ScPd7Ga2 (I4/mmm)
functional: r2SCAN meta-GGA
distance to the convex hull: 49 meV/atom
energy of cohesion: 4.52 eV per atom
electronic DOS g(EF): 0.19 per eV per atom
γ_band: 4.4 mJ/(mol K²)
density: 9.61 g/cm^3

CaZn6Si2 (P4/mmm)
functional: r2SCAN meta-GGA
distance to the convex hull: 91 meV/atom
energy of cohesion: 2.39 eV per atom
electronic DOS g(EF): 0.24 per eV per atom
γ_band: 5.04 mJ/(mol K²)
density: 5.55 g/cm^3

UB₂C (Pmma)
functional: r2SCAN meta-GGA
distance to the convex hull: 1 meV/atom
energy of cohesion: 6.86 eV per atom
electronic DOS g(EF): 0.43 per eV per atom
γ_band: 4.04 mJ/(mol K²)
density: 10.21 g/cm^3
ΔEf with SOC: -0.516 eV per atom
experiment: UB2C (β, rhombohedral, R-3m): Sommerfeld coefficient 35 mJ/(mol K²) (polycrystal, C/T at 1.12 K, not extrapolated; about 10% UBC impurity, PPMS calorimetry)

TiV15O24 (P1)
functional: r2SCAN meta-GGA
distance to the convex hull: 0.0 meV/atom
energy of cohesion: 6.27 eV per atom
electronic DOS g(EF): 0.21 per eV per atom
γ_band: 20.0 mJ/(mol K²)
density: 4.99 g/cm^3

Fe₁₂Mn₁₇ (I4̄3m)
functional: r2SCAN meta-GGA
distance to the convex hull: 112 meV/atom
energy of cohesion: 3.71 eV per atom
electronic DOS g(EF): 0.57 per eV per atom
γ_band: 38.6 mJ/(mol K²)
density: 6.99 g/cm^3

CdDy₂Ge₂ (P4/mbm)
functional: r2SCAN meta-GGA
distance to the convex hull: 0.0 meV/atom
electronic DOS g(EF): 0.28 per eV per atom
γ_band: 3.30 mJ/(mol K²)
density: 8.75 g/cm^3

Al₃IrY₃GeSi (P6̄)
functional: r2SCAN meta-GGA
distance to the convex hull: 0.0 meV/atom
energy of cohesion: 5.27 eV per atom
electronic DOS g(EF): 0.24 per eV per atom
γ_band: 5.13 mJ/(mol K²)
density: 6.06 g/cm^3
ΔEf with SOC: -0.956 eV per atom

Zn₅Ba₂Si (Cmcm)
functional: r2SCAN meta-GGA
distance to the convex hull: 105 meV/atom
energy of cohesion: 2.24 eV per atom
electronic DOS g(EF): 0.55 per eV per atom
γ_band: 10.32 mJ/(mol K²)
density: 5.60 g/cm^3